monoclinic Bi₂Sb₂S₃Te₃ (No. 10)
functional: r²SCAN+D3(BJ)
volume of the conventional unit cell: 298.3 Å³
number of formula units Z: 1

monoclinic NaBiO₂ (No. 15)
functional: DFT (PBE)
conventional cell volume: 258.3 Å³
number of formula units Z: 4

orthorhombic Mg₃SSe₂ (No. 71)
functional: DFT-LDA
unit-cell volume: 224.1 Å³
number of atoms in the cell: 12

monoclinic Fe₃NiSb₇As (No. 6)
functional: DFT (PBE)
unit-cell volume (12 atoms): 240.6 Å³
volume per atom: 20.05 Å³

tetragonal NaCdPSe₄ (No. 82)
functional: r2SCAN meta-GGA
unit-cell volume: 428.7 Å³
number of formula units Z: 2

tetragonal CdCN₂ (No. 119)
functional: r2SCAN meta-GGA
cell volume: 133.8 Å³
number of atoms in the cell: 8

trigonal Sc₂GaN₃ (No. 164)
functional: PET-OMAD-S (machine-learned potential)
cell volume V (6 atoms): 63.33 Å³

Na2Ti2As2O (I4/mmm)
functional: r2SCAN meta-GGA
unit cell volume: 251.4 Å³
number of formula units Z: 2

tetragonal Cd₂SeTe (No. 115)
functional: PET-MAD-S 1.6+D3(BJ) (machine-learned potential)
volume of the conventional unit cell (4 atoms): 125.7 Å³

ZrTiNb2N4 (I-4m2)
functional: r2SCAN meta-GGA
volume of the conventional unit cell: 172.6 Å³
number of formula units Z: 2
volume per atom: 10.79 Å³

cubic double perovskite Sr₂AlSbO₆
functional: DFT (PBEsol)
volume of the unit cell: 470.0 Å³
number of formula units Z: 4

LiMnBiF6 (P321)
functional: PBE+U
cell volume: 388.3 Å³
number of formula units Z: 3

Li2NbVS4 (P-6m2)
functional: SevenNet-0 (machine-learned potential)
unit-cell volume: 122.4 Å³
number of formula units Z: 1
volume per atom: 15.29 Å³

rhombohedral Al₆GaN₃As₄ (No. 160)
functional: r²SCAN+SOC
unit cell volume (hexagonal axes, Z = 3): 716.1 Å³
volume per atom: 17.05 Å³

rhombohedral Zn₈S₃Se₅ (No. 160)
functional: Stillinger-Weber (force field)
unit cell volume (hexagonal axes): 1041 Å³
number of atoms in the cell: 48
volume per atom: 21.69 Å³

orthorhombic HfTiCSi (No. 31)
functional: SevenNet-0 (machine-learned potential)
remark: doubtful: it relaxed to a cell whose proportions differ from the given one's by over 8%
cell volume: 119.5 Å³
number of atoms in the cell: 8